compound	symmetry	theory	result
TaAlB	Cmcm, orthorhombic	optPBE-vdW	volume of the unit cell 152.8 Å³; number of atoms in the cell 12
MoCu3	Pmmn, orthorhombic	PBEsol	volume of the unit cell 99.95 Å³; number of formula units Z 2
SnSiO3	Pm-3m	revPBE	volume of the unit cell 52.23 Å³; number of atoms in the cell 5; volume per atom 10.45 Å³
SiI4 (tetraiodosilane)	Pa-3, cubic	r2SCAN	volume of the unit cell (Z = 8) 1863 Å³